DFT results

Bi2Te3 (bismuth(III) telluride) in C2/m, Te_i defect, at the allowed chemical potentials that minimize its formation energy | r²SCAN+rVV10 with HSE06 band edges (remark: further charges may be stable) | formation energy ΔEf with the Fermi level at the center of the bandgap 1.17 eV
C9H10N4S2 in P-1, O_N defect, chemical potentials from equilibrium with the compound's decomposition products, position 2i, (x, y, z) = (0.39, 0.29, 0.87) | r²SCAN+rVV10 with HSE06 band edges (remark: further charges may be stable) | formation energy ΔEf with the Fermi level at the center of the bandgap 2.89 eV
MgZn7O8 in P3m1, Ce_Zn defect, Wyckoff position 1b at (1/3, 2/3, 0.5), growth conditions that minimize the defect formation energy | r²SCAN with HSE06 band edges (remark: further charges may be stable) | formation energy ΔEf with the Fermi level at the center of the bandgap 0.03 eV
corundum-type gallia, Mg_Ga defect, at the allowed chemical potentials that minimize its formation energy | r²SCAN with HSE06 band edges | formation energy ΔEf with the Fermi level at the center of the bandgap 0.92 eV
γ-GaSe in R3m, O on Se's site, site 3a at 0 0 0.29, in the growth that favours it most | r²SCAN+rVV10 with HSE06 band edges | formation energy ΔEf with the Fermi level at the center of the bandgap 0.92 eV
ZnIn2TeSe3 in P1, In_Zn defect, at the allowed chemical potentials that minimize its formation energy | r²SCAN+rVV10 with HSE06 band edges | formation energy ΔEf with the Fermi level at the center of the bandgap -0.06 eV
MgPd2PtO6 in Cmmm, V_O defect, 8p position, fractional coordinates 0.21, 0.37, 0, host decomposition products as atomic reservoirs | r²SCAN with HSE06 band edges | formation energy ΔEf with the Fermi level at the center of the bandgap 1.49 eV
SrY2O4 (strontium yttrium oxide) in Fd-3m, Cl_O defect, at the allowed chemical potentials that minimize its formation energy | r²SCAN with HSE06 band edges (remark: further charges may be stable) | formation energy ΔEf with the Fermi level at the center of the bandgap -0.33 eV
PbTiO3 (lead titanium oxide) in C2/c, H_i defect, at the allowed chemical potentials that minimize its formation energy | r²SCAN with HSE06 band edges | formation energy ΔEf with the Fermi level at the center of the bandgap 0.11 eV
La3BO3N2 in Pnma, C_N defect, 4c position, (x, y, z) = (0.24, 0.25, 0.3), growth chemical potentials minimizing the defect's E_form | r²SCAN with HSE06 band edges | formation energy ΔEf with the Fermi level at the center of the bandgap 1.67 eV
α-quartz-type boron arsenate, H_i defect, at the allowed chemical potentials that minimize its formation energy | r²SCAN with HSE06 band edges | formation energy ΔEf with the Fermi level at the center of the bandgap 1.27 eV
Cd3ZnTe4 in I-42m, Al_Zn defect, at the allowed chemical potentials that minimize its formation energy | r²SCAN+rVV10 with HSE06 band edges | formation energy ΔEf with the Fermi level at the center of the bandgap -0.13 eV